DFT results

tetragonal BaCo2Ge2 [I4/mmm] / r2SCAN (remark: The state that began with all its spins parallel has lost its moments, and lies 26 meV per spin above this order in r2SCAN, which is far less than parallel spins do in the model. So its spins don't follow the model, and none of these values can be relied on) / mean local plus induced spin moment per Co atom: 1.07 μ_B
V2CSe [P63/mmc] / r2SCAN (remark: The state that began with all its spins parallel has lost its moments, and lies 3.1 meV per spin above this order in r2SCAN, which is far less than parallel spins do in the model. So its spins don't follow the model, and none of these values can be relied on) / mean local plus induced spin moment per V atom: 0.53 μ_B
monoclinic Mn2F7 [C2/c] / r2SCAN+U+rVV10 / mean local plus induced spin moment per Mn atom: 3.5 μ_B
monoclinic K3Co2PaO6 [C2/m] / r2SCAN+U / mean local plus induced spin moment per Co atom: 3 μ_B
monoclinic MnSn2O2Br2 [C2/m] / r2SCAN+U+rVV10 / mean local plus induced spin moment per Mn atom: 5 μ_B
monoclinic Gd2V2O7 [C2] / r2SCAN+U / mean local plus induced spin moment per V atom: 1 μ_B
tetragonal Rb2WBr2F4 [I4/mmm] / r2SCAN+U+rVV10 / mean local plus induced spin moment per W atom: 2 μ_B
La2FeIr3P4 [P-4m2] / r2SCAN / mean local plus induced spin moment per Fe atom: 2.67 μ_B
orthorhombic Ba2FeInO5 [Imma] / r2SCAN / mean local plus induced spin moment per Fe atom: 4.72 μ_B
tetragonal Pd3Pt [I4/mmm] / r2SCAN / mean local plus induced spin moment per Pt atom: 0.53 μ_B
tetragonal Ni4GeVO8 [I-4m2] / r2SCAN / mean local plus induced spin moment per Ni atom: 1.91 μ_B / mean local plus induced spin moment per V atom: 0.82 μ_B
AgNiFeF6 [P-31c] / r2SCAN+U / mean local plus induced spin moment per Ni atom: 2 μ_B / mean local plus induced spin moment per Fe atom: 5 μ_B
RuRhPt6 [C2/m] / r2SCAN / mean local plus induced spin moment per Ru atom: 1.72 μ_B / mean local plus induced spin moment per Rh atom: 1.11 μ_B
cubic V6AuAs [Pm-3] / r2SCAN (remark: The state that began with all its spins parallel has moments of quite other sizes, and lies 19 meV per spin above this order in r2SCAN, which is far less than in the model. So its spins don't follow the model, and none of these values can be relied on) / mean local plus induced spin moment per V atom: 1.37 μ_B
triclinic Li8NbO6 [P-1] / r2SCAN / mean local plus induced spin moment per Nb atom: 1 μ_B
monoclinic NiSe4 [P21/c] / r2SCAN / mean local plus induced spin moment per Ni atom: 0.45 μ_B